r²SCAN gives rhombohedral Mn3CoSi4 (space group R3, No. 146) a highest magnetic moment on any atom of 2.10 μ_B, a saturation magnetisation μ_0M_s of 0.79 T, an abs(P(EF)) of 58 % and an energy by which FM order is favored over the best competing order of 34 meV per magnetic atom.

r2SCAN+rVV10 predicts that triclinic K8FeSb7S16 (space group P-1, No. 2) has a highest magnetic moment on any atom of 3.50 μ_B, a saturation magnetisation μ_0M_s of 0.00 T and an energy by which FM order is favored over the best competing order of -191 meV per magnetic atom.

In experiments on Cr2O3 (R-3c), the ordered moment is 2.8 μB (for Cr, 4.2 K). r²SCAN predicts that rhombohedral chromium sesquioxide (Cr2O3) (space group R-3c, No. 167) has a highest magnetic moment on any atom of 2.35 μ_B, a saturation magnetisation μ_0M_s of 0.00 T and an energy by which FM order is favored over the best competing order of -73 meV per magnetic atom.

r²SCAN predicts that hexagonal Lu3ZrN4 (space group P63/mmc, No. 194) (remark: the magnetic order is undecided) has a highest magnetic moment on any atom of 0.21 μ_B, a saturation magnetisation μ_0M_s of 0.00 T, an abs(P(EF)) of 0.00 % and an energy by which FM order is favored over the best competing order of -3 meV per magnetic atom.

r²SCAN predicts that orthorhombic Co3Ni4ZnGa4 (space group Pmma, No. 51) (remark: the magnetic order is undecided) has a highest magnetic moment on any atom of 2.15 μ_B, a saturation magnetisation μ_0M_s of 0.43 T, an abs(P(EF)) of 33 % and an energy by which FM order is favored over the best competing order of 0.0 meV per magnetic atom.

r²SCAN predicts that Fe2VSi (space group Fm-3m) has a highest magnetic moment on any atom of 1.45 μ_B, a saturation magnetisation μ_0M_s of 0.00 T and an abs(P(EF)) of 0.00 %.

r²SCAN gives rhombohedral GdY2Ni9 (space group R-3m, No. 166) a highest magnetic moment on any atom of 7.10 μ_B, a saturation magnetisation μ_0M_s of 0.36 T, an abs(P(EF)) of 36 % and an energy by which FM order is favored over the best competing order of -59 meV per magnetic atom.

r²SCAN gives monoclinic LiNi5 (space group C2/m, No. 12) a highest magnetic moment on any atom of 0.77 μ_B, a saturation magnetisation μ_0M_s of 0.59 T, an abs(P(EF)) of 67 % and an energy by which FM order is favored over the best competing order of 49 meV per magnetic atom.

r²SCAN gives hexagonal Ti24CrAl7 (space group P-6m2, No. 187) a highest magnetic moment on any atom of 3.07 μ_B, a saturation magnetisation μ_0M_s of 0.00 T, an abs(P(EF)) of 0.00 % and an energy by which FM order is favored over the best competing order of -11 meV per magnetic atom.